At the r²SCAN+U level, Ni2Ti3V(PO4)6 in P1 shows an elastic tensor component C45 of -7.0 GPa, an elastic tensor component C46 of 0.8 GPa and an elastic tensor component C56 of 5.6 GPa. According to PET-OMat-S (machine-learned potential), IrN2 in P21/c (uniaxially strained by -0.75% along [100]) has a lowest zone-center optical phonon frequency (negative if imaginary) of 174.0 cm-1. According to r²SCAN+rVV10, PbLiRb2Cl5 in Cmc21 has an average volume per atom of 28.9 Å3/atom. At the DFT (r2SCAN) level, Ca3BN3 in P4/mmm shows a crystal density of 2.82 g/cm^3, a formation energy with respect to competing phases of -53 meV/atom and an E_coh of 5.10 eV atom⁻¹. At the hybrid DFT (HSE06) level, Co6Mg2C in Fm-3m shows a calculated E_gap of 0.00 eV. According to DFT (LDA), CoPd3 in Cmmm has a DOS near E_F (about ±0.2 eV) of 1.373 states/eV per atom, an average Fermi velocity of 2.639 10⁵ m/s, a spin polarization ratio near the Fermi energy of -61.85 %, a largest atomic spin magnetic moment of 2.015 μB and an atomic orbital magnetic moment (most magnetic element) of 0.131 μB. As measured, CoPd3 (phase not stated) has an ordered moment of 1.92 μB (for Co, neutron diffraction). According to DFT (r2SCAN), SnGa12Mg6 in R-3 has a mean Bader effective charge Q_B of Mg of 1.52 e, a mean Bader effective charge Q_B of Ga of -0.72 e and a mean Bader effective charge Q_B of Sn of -0.45 e. At the r²SCAN+rVV10 level, Na2AgGdBr6 in C2 shows an EFG tensor eigenvalue V_zz for Ag of 2.42 ×10²¹ V/m², a (V_xx − V_yy)/V_zz at the Ag site of 0.26, an EFG tensor eigenvalue V_zz for Gd of -0.72 ×10²¹ V/m², a (V_xx − V_yy)/V_zz at the Gd site of 0.34, an abs(C_Q) for Gd of 22.1 MHz and a position of the highest-frequency peak in the gadolinium NQR spectrum of 11.3 MHz. At the r²SCAN+rVV10 level, AuBa6P2 in C2/m shows a monolayer thickness excluding van der Waals radii of 3.46 Å, a bulk interlayer spacing of 7.61 Å and a closest atomic contact between neighboring layers of 4.67 Å. At the r²SCAN+U level, Cs3CoN6O12 in Fm-3 shows an n-type DOS effective mass of 15 m_0, a N_C (300 K) of 1.4e+21 cm^-3, a gap to the next-higher conduction band of 0.00 eV, a hole mass of 3.7 m_0, a m_h* (DOS) of 19 m_0 and a valence-band effective DOS at room temperature of 2.1e+21 cm^-3. At the DFT (r2SCAN) level, Ru3CoCa2Si4 in P-4m2 shows a volume-normalised absorption cross-section of a small spherical particle in water over 400–700 nm of 18 μm²/μm³ and a volume-normalised absorption cross-section of a small spherical particle in water over 700–1350 nm of 7.1 μm²/μm³. According to DFT (r2SCAN), PrBO3 in Pnma (calculated at 600 K) has a lattice thermal conductivity κ_L in the a direction of 2.4 W/m-K, a κ_ph ∥ b of 2.3 W/m-K and a lattice thermal conductivity along [001] of 2.4 W/m-K. According to DFT (r2SCAN), matlockite-type SrFI has a lowest zone-center optical phonon frequency (negative if imaginary) of 57.09 cm-1, a mean κ_lat (T = 300 K) of 2.557 W/m-K, a κ_L perpendicular to c at room temperature of 3.551 W/m-K, a lattice thermal conductivity in the c direction at room temperature of 0.570 W/m-K and a directionally averaged lattice thermal conductivity at room temperature without isotope scattering of 2.558 W/m-K. According to vdW-DF-C09, Pb3SnGe2Si2 in C2 (remark: doubtful: it includes the strain energy of another functional's geometry) has a ΔH_mix relative to Sn2GeSi (I212121) and Pb2GeSi (I212121) of 0.428 meV/atom. According to DFT (r2SCAN), BiAu3Ca2 in Pmm2 has an elastic tensor component C11 of 66.2 GPa, an elastic tensor component C12 of 30.8 GPa, an elastic tensor component C13 of 28.7 GPa, an elastic tensor component C22 of 121 GPa, an elastic tensor component C23 of 78.0 GPa and an elastic tensor component C33 of 110 GPa. At the DFT (r2SCAN) level, Ti2YLaO5S2 in I4mm shows an average volume per atom of 15.5 Å3/atom. At the DFT (r2SCAN) level, Ni5RhZn4 in P4/mmm shows a mean Bader effective charge Q_B of Ni of -0.15 e, a mean Bader effective charge Q_B of Rh of -0.17 e and a mean Bader effective charge Q_B of Zn of 0.23 e. At the DFT (r2SCAN) level, MgSnP2O8 in C2/m shows an optical permittivity ε_opt of 2.89, a phonon contribution to the static permittivity of 4.99, a refractive index n of 1.70, a n_max − n_min of 0.034, a sub-bandgap reflectance of 0.067 and an optical polarizability of 12.6 Å³ per formula unit. At the r²SCAN+rVV10 level, C13H12ClNO in P21 shows a mean Bader effective charge Q_B of C of 0.06 e, a mean Bader effective charge Q_B of H of 0.21 e, a mean Bader effective charge Q_B of O of -1.23 e, a mean Bader effective charge Q_B of N of -1.36 e and a mean Bader effective charge Q_B of Cl of -0.77 e. At the DFT (r2SCAN) level, MgLa3C4 in C2/m shows a colour parameter L* of 72, a redness (a*) of -2, a CIE b* of 3 and a CIE 1976 a,b chroma of 4. According to hybrid DFT (HSE06), MoSiC2 in Pmn21 (remark: doubtful: it includes the strain energy of another functional's geometry) has an enthalpy of formation of 0.39 eV atom⁻¹. According to r²SCAN+rVV10, amorphous Si72Ca16P6Ti6 oxide (remark: a learned potential made the glass) has a minimum thermal conductivity at room temperature (Cahill-Pohl model) of 0.98 W/m-K, a glass-limit thermal conductivity from Cahill's formula for T ≫ Θ_D of 1.1 W/m-K, a longitudinal speed of sound of 5.34 km s⁻¹ and a transverse sound velocity of 3.16 km s⁻¹. At the vdW-DF-C09 level, ordered HgS0.6Se0.4 in Cm (uniaxially strained by +0.8% along [010]) shows a total energy per atom referenced to zero strain of 0.187 meV/atom and a uniaxial tensile stress (negative in compression) of 0.247 GPa. According to DFT (r2SCAN), the (131) surface of Sc4Zr2SiS5 in C2/m has a work function Φ of 3.00 eV.